{"compound": "MoV6W5", "space_group": "Immm", "method": "PET-MAD-S 1.6 (machine-learned potential)", "volume of the unit cell [Å³]": 350.2, "number of atoms in the cell": 24}
{"compound": "BrNbP", "space_group": "P-6m2", "method": "PBE+D3(BJ)", "volume of the unit cell [Å³]": 115.1, "number of formula units Z": 2, "volume per atom [Å³]": 19.18}
{"compound": "Be3Cu2Zr", "space_group": "R3m", "method": "r2SCAN meta-GGA", "volume of the unit cell (hexagonal axes, 18 atoms) [Å³]": 211.1}
{"compound": "NiO7W2", "space_group": "P2/c", "method": "r2SCAN+U+rVV10", "volume of the unit cell (40 atoms) [Å³]": 449.6}
{"compound": "CoNi4Pd5", "space_group": "P-6m2", "method": "PET-OMat-S (machine-learned potential)", "volume of the unit cell (10 atoms) [Å³]": 133.2, "volume per atom [Å³]": 13.32}
{"compound": "iron monoaluminide", "space_group": "Imma", "method": "HSE06 hybrid DFT", "remark": "doubtful: it relaxed to a cell whose proportions differ from the given one's by over 8%", "volume of the unit cell (Z = 4) [Å³]": 106.5}
{"compound": "La5O12PbSi", "space_group": "C2", "method": "MACE-MPA-0 (machine-learned potential)", "volume of the unit cell (Z = 2) [Å³]": 597.2, "volume per atom [Å³]": 15.72}
{"compound": "chromium arsenate", "space_group": "I41md", "method": "GGA-PBE", "volume of the unit cell (24 atoms) [Å³]": 238.1}
{"compound": "titanium", "space_group": "Fm-3m", "method": "EAM (force field)", "volume of the unit cell [Å³]": 71.39, "number of atoms in the cell": 4}
{"compound": "TaSbS5", "space_group": "Cmcm", "method": "SevenNet-l3i5 (machine-learned potential)", "volume of the unit cell (28 atoms) [Å³]": 1056}
{"compound": "ordered W0.5Mo0.5Ni2", "space_group": "C2/m", "method": "PET-OMat-S (machine-learned potential)", "volume of the unit cell [Å³]": 148.1, "number of atoms in the cell": 12, "volume per atom [Å³]": 12.34}
{"compound": "AlGeP", "space_group": "R3m", "method": "r2SCAN meta-GGA", "volume of the unit cell (hexagonal axes, 18 atoms) [Å³]": 383.9}
{"compound": "BiCu2LaO2Se2", "space_group": "Cmm2", "method": "GGA-PBEsol", "volume of the unit cell [Å³]": 824.7, "number of formula units Z": 6}
{"compound": "C2CrMo2", "space_group": "C2/m", "method": "r2SCAN+rVV10", "volume of the unit cell (Z = 2) [Å³]": 110.2}
{"compound": "Cd4S2SeTe", "space_group": "Cm", "method": "MACE-MPA-0 (machine-learned potential)", "volume of the unit cell [Å³]": 474.4, "number of formula units Z": 2}
{"compound": "Pb3Sn2Te6Zn", "space_group": "C2/m", "method": "GGA-PBEsol", "volume of the unit cell [Å³]": 738.9, "number of atoms in the cell": 24}
{"compound": "Ba2Zn2AsSbF2", "space_group": "P4mm", "method": "PET-MAD-S 1.6 (machine-learned potential)", "volume of the unit cell [Å³]": 182.2, "number of atoms in the cell": 8}
{"compound": "AcSbS3", "space_group": "Pna21", "method": "r2SCAN+rVV10", "volume of the unit cell (Z = 4) [Å³]": 502.6}
{"compound": "ordered TaW0.5Mo0.5", "space_group": "Fm-3m", "method": "DFT-LDA", "volume of the unit cell [Å³]": 257.4, "number of atoms in the cell": 16}
{"compound": "ZrAsTe", "space_group": "Immm", "method": "r2SCAN meta-GGA", "volume of the unit cell [Å³]": 289.7, "number of formula units Z": 4}
{"compound": "H2MnN6V11", "space_group": "Imm2", "method": "r2SCAN meta-GGA", "volume of the unit cell (Z = 2) [Å³]": 381.6}
{"compound": "TiSnO4", "space_group": "I41md", "method": "r2SCAN meta-GGA", "volume of the unit cell [Å³]": 270.7, "number of formula units Z": 4}
{"compound": "lead selenate", "space_group": "I41/a", "method": "r2SCAN meta-GGA", "volume of the unit cell [Å³]": 344.6, "number of formula units Z": 4}
{"compound": "ordered Hf1.5Zr0.5N", "space_group": "Cc", "method": "PET-OMat-S (machine-learned potential)", "volume of the unit cell (24 atoms) [Å³]": 375.9}
{"compound": "BeLi2S4Sn", "space_group": "I-4", "method": "r2SCAN meta-GGA", "volume of the unit cell [Å³]": 315.5, "number of atoms in the cell": 16}
{"compound": "In4Al3NAs6", "space_group": "R3m", "method": "GGA-PBEsol", "volume of the unit cell (hexagonal axes) [Å³]": 1006, "number of formula units Z": 3}
{"compound": "AgLaO12P4", "space_group": "P21/c", "method": "r2SCAN meta-GGA", "volume of the unit cell [Å³]": 977.0, "number of atoms in the cell": 72}
{"compound": "BaAgSeF", "space_group": "P4/nmm", "method": "HSE06 hybrid DFT", "volume of the unit cell [Å³]": 180.6, "number of atoms in the cell": 8}
{"compound": "GeO6Sc2Zn", "space_group": "R3", "method": "r2SCAN meta-GGA", "volume of the unit cell (hexagonal axes) [Å³]": 323.5, "number of formula units Z": 3}
{"compound": "AsBiLa2", "space_group": "R-3m", "method": "r2SCAN meta-GGA", "volume of the unit cell (hexagonal axes, Z = 3) [Å³]": 397.6}
{"compound": "AsPSiZn", "space_group": "I212121", "method": "GGA-PBEsol", "volume of the unit cell [Å³]": 319.1, "number of atoms in the cell": 16}
{"compound": "Ga3Ge2IrMg3", "space_group": "P-62m", "method": "r2SCAN meta-GGA", "volume of the unit cell (9 atoms) [Å³]": 157.6}